Computed values

PBE predicts that SnO2 in P6_222 has a unit cell volume of 209.0 Å³, a number of atoms in the cell of 9 and a volume per atom of 23.22 Å³.
optB86b-vdW gives Na2PbSn in P6_3/mmc a unit cell volume of 244.6 Å³ and a number of formula units Z of 2.
PBEsol gives TmRhSb in Pnma a unit cell volume of 240.6 Å³ and a number of formula units Z of 4.
r²SCANh gives CuInTeS in Cc a unit cell volume of 405.3 Å³ and a number of formula units Z of 4.
SG4 predicts that Ni2AgCu3Al2 in R3m has a unit cell volume (hexagonal axes, 24 atoms) of 296.5 Å³.
PBEsol predicts that CdHg2ZnTe2S2 in Cm has a unit cell volume of 444.7 Å³ and a number of atoms in the cell of 16.
r²SCAN predicts that Cs2RbAg3Sb2 in R-3m has a unit cell volume (hexagonal axes) of 889.0 Å³ and a number of atoms in the cell of 24.
r²SCAN predicts that SnGe4S3Te2 in I4mm has a unit cell volume of 492.8 Å³ and a number of formula units Z of 2.